First-principles data

* monoclinic ZnCu$_{2}$SiTe$_{3}$S in Cm, no. 8, (11-1) surface plane, terminated by Te over Si, from the bulk band edges: DFT-HSE06 surface ionization potential (IP) 5.47 eV
* orthorhombic SnAg$_{2}$Te$_{2}$Se in Cmc2$_{1}$, no. 36, (100) surface plane: r²SCAN+rVV10 surface ionization potential (IP) 5.06 eV
* monoclinic Ba$_{6}$Te$_{2}$Se$_{3}$S in C2/m, no. 12, (512) surface plane, terminated by Ba$_{2}$TeSe (out of Ba$_{6}$Te$_{2}$Se$_{3}$S) over Ba$_{4}$TeSe$_{2}$S (out of Ba$_{6}$Te$_{2}$Se$_{3}$S) and Ba$_{6}$Te$_{2}$Se$_{3}$S, from the bulk band edges: r²SCAN+rVV10 surface ionization potential (IP) 4.63 eV
* trigonal SrZn$_{2}$F$_{6}$ (strontium zinc fluoride) in P-31m, no. 162, (10-10) surface plane, terminated by a half layer of SrF$_{2}$ over Zn, from the bulk band edges: DFT-r2SCAN surface ionization potential (IP) 7.92 eV
* orthorhombic BaUO$_{4}$ (barium uranium oxide) in Pbcm, no. 57, (001) surface plane, terminated by O over UO, from the bulk band edges: DFT-HSE06 surface ionization potential (IP) 6.41 eV
* Mg3TeSe2 in Cc, (101) surface, ending in Mg over MgTeSe2, from the bulk band edges: r²SCAN+rVV10 surface ionization potential (IP) 6.23 eV
* rhombohedral Sr$_{4}$IrO$_{6}$ (strontium iridium oxide) in R-3c, no. 167, (11-20) surface plane: DFT-r2SCAN surface ionization potential (IP) 2.41 eV
* samsonite (MnAg$_{4}$Sb$_{2}$S$_{6}$), (001) surface plane, terminated by S over Sb, from the bulk band edges: DFT-HSE06 surface ionization potential (IP) 5.92 eV
* orthorhombic ordered BaTe$_{0.25}$Se$_{0.5}$S$_{0.25}$ in Imma, no. 74, (110) surface plane, terminated by Ba$_{4}$TeSe$_{2}$S over Ba$_{4}$TeSe$_{2}$S, from the bulk band edges: r²SCAN+rVV10 surface ionization potential (IP) 4.57 eV
* ScNbIr2Sb2 in Pmn21, (100) surface, ending in ScNbIr2Sb2 over ScNbIr2Sb2, from the bulk band edges: DFT-r2SCAN surface ionization potential (IP) 4.17 eV
* orthorhombic NpI$_{3}$ (neptunium iodide) in Cmcm, no. 63, (010) surface plane, terminated by I over 2 I, from the bulk band edges: r²SCAN+rVV10 surface ionization potential (IP) 5.66 eV
* tetragonal In$_{2}$AlP$_{3}$ (indium aluminum phosphide) in I-4m2, no. 119, (100) surface plane, terminated by In$_{2}$AlP$_{3}$ over In$_{2}$AlP$_{3}$, from the bulk band edges: DFT-r2SCAN surface ionization potential (IP) 5.52 eV